Calculated properties

K<sub>2</sub>AgSb<sub>3</sub>O<sub>9</sub> [Pn-3, no. 201], antimony vacancy (V<sub>Sb</sub>) by r²SCAN with HSE06 band edges → 300 K emission peak width (FWHM) for capture of a CBM electron by the +1 charge state 0.46 eV
CaCo2O4 [Pnma], interstitial H by r²SCAN with HSE06 band edges → spectral width of the emission at T = 300 K (h⁺ capture, initial q = 0) 0.36 eV
Mg2TeSe [P3m1], Mn on Mg's site, site 1b at 1/3 2/3 0.46 by r²SCAN+rVV10 with HSE06 band edges → 300 K emission peak width (FWHM) for capture of a CBM electron by the +1 charge state 0.27 eV
TlPt<sub>2</sub>Se<sub>3</sub> [P-3m1, no. 164], iodine replacing selenium (I<sub>Se</sub>) by r²SCAN with HSE06 band edges (remark: further charges may be stable) → spectral width of the emission at T = 300 K (h⁺ capture, initial q = 0) 0.21 eV
SrVO<sub>2</sub>(SeO<sub>3</sub>)F [Pbca, no. 61], nitrogen replacing oxygen (N<sub>O</sub>), direct coordinates 0.23 0.04 0.06, Wyckoff symbol 8c by r²SCAN with HSE06 band edges (remark: further charges may be stable) → 300 K emission peak width (FWHM) for capture of a CBM electron by the 0 charge state 0.64 eV
tricalcium tungstate [P2<sub>1</sub>/c, no. 14], chlorine replacing oxygen (Cl<sub>O</sub>), 4e site (0.26, 0.73, 0.43) by r²SCAN with HSE06 band edges (remark: further charges may be stable) → spectral width of the emission at T = 300 K (h⁺ capture, initial q = 0) 0.69 eV
CsTa₃O₆(SeO₃)₂ [P3̄m1, #164], V_{O} defect, Wyckoff site 6i, x = 0.49, y = 0.51, z = 0.82 by r²SCAN with HSE06 band edges (remark: further charges may be stable) → spectral width of the emission at T = 300 K (h⁺ capture, initial q = 0) 0.71 eV
Zn3P2S8 [P-4n2], Cu on Zn's site, site 2a at 0 0 0 by r²SCAN with HSE06 band edges (remark: further charges may be stable) → 300 K emission peak width (FWHM) for capture of a CBM electron by the 0 charge state 0.29 eV
ZnMoTeO<sub>6</sub> [P2<sub>1</sub>2<sub>1</sub>2, no. 18], iron replacing zinc (Fe<sub>Zn</sub>) by r²SCAN+rVV10 with HSE06 band edges → spectral width of the emission at T = 300 K (h⁺ capture, initial q = 0) 0.54 eV
NaZnP [P4/nmm], O on P's site by r²SCAN with HSE06 band edges (remark: further charges may be stable) → spectral width of the emission at T = 300 K (h⁺ capture, initial q = -1) 0.35 eV
Mg<sub>3</sub>BiN [Pm-3m, no. 221], carbon replacing bismuth (C<sub>Bi</sub>) by r²SCAN with HSE06 band edges → 300 K emission peak width (FWHM) for capture of a CBM electron by the 0 charge state 0.33 eV
WMoS4 [Amm2], Re on W's site by r²SCAN+rVV10 with HSE06 band edges → spectral width of the emission at T = 300 K (h⁺ capture, initial q = 0) 0.25 eV
chalcopyrite magnesium germanium diarsenide, germanium vacancy (V<sub>Ge</sub>) by r²SCAN with HSE06 band edges (remark: further charges may be stable) → spectral width of the emission at T = 300 K (h⁺ capture, initial q = -2) 0.41 eV
LiInMo<sub>3</sub>O<sub>8</sub> [P3m1, no. 156], rhenium replacing molybdenum (Re<sub>Mo</sub>) by r²SCAN with HSE06 band edges (remark: further charges may be stable) → spectral width of the emission at T = 300 K (h⁺ capture, initial q = 0) 0.46 eV
ordered Ga<sub>0.25</sub>Al<sub>0.75</sub>P [P-43m, no. 215], phosphorus antisite on the gallium site (P<sub>Ga</sub>) by DD-RSH-CAM → spectral width of the emission at T = 300 K (h⁺ capture, initial q = +1) 0.30 eV
strontium magnesium tungstate [I4/m, no. 87], nitrogen replacing oxygen (N<sub>O</sub>), 4e site (0, 0, 0.26) by r²SCAN with HSE06 band edges (remark: further charges may be stable) → 300 K emission peak width (FWHM) for capture of a CBM electron by the 0 charge state 0.75 eV
silicon(IV) selenide [I-42d, no. 122], bromine replacing selenium (Br<sub>Se</sub>) by r²SCAN+rVV10 with HSE06 band edges → spectral width of the emission at T = 300 K (h⁺ capture, initial q = 0) 0.52 eV
Ba2ZnMoO6 [Fm-3m], K on Ba's site by r²SCAN with HSE06 band edges → 300 K emission peak width (FWHM) for capture of a CBM electron by the 0 charge state 0.65 eV
CaSc2TiO6 [R3], Sc on Ti's site by r²SCAN with HSE06 band edges (remark: further charges may be stable) → 300 K emission peak width (FWHM) for capture of a CBM electron by the 0 charge state 0.71 eV
Ag<sub>2</sub>Al<sub>2</sub>Te<sub>3</sub>S [C2, no. 5], chromium replacing aluminum (Cr<sub>Al</sub>) by r²SCAN+rVV10 with HSE06 band edges → spectral width of the emission at T = 300 K (h⁺ capture, initial q = -1) 0.23 eV
witherite (BaCO3) [Pnma], K on Ba's site by r²SCAN with HSE06 band edges (remark: further charges may be stable) → 300 K emission peak width (FWHM) for capture of a CBM electron by the 0 charge state 0.68 eV
GaAlTe3 [Cc], Al vacancy by r²SCAN+rVV10 with HSE06 band edges (remark: further charges may be stable) → spectral width of the emission at T = 300 K (h⁺ capture, initial q = -2) 0.39 eV
Zn<sub>3</sub>TeS<sub>2</sub> [Cc, no. 9], nickel replacing zinc (Ni<sub>Zn</sub>), crystallographic site 4a located at 0.04, 0.4, 0.03 by r²SCAN with HSE06 band edges → spectral width of the emission at T = 300 K (h⁺ capture, initial q = -1) 0.25 eV
La<sub>2</sub>WO<sub>6</sub> [Pmn2<sub>1</sub>, no. 31], oxygen vacancy (V<sub>O</sub>), crystallographic site 2a located at 0, 0.01, 0.54 by r²SCAN with HSE06 band edges (remark: further charges may be stable) → spectral width of the emission at T = 300 K (h⁺ capture, initial q = +1) 0.67 eV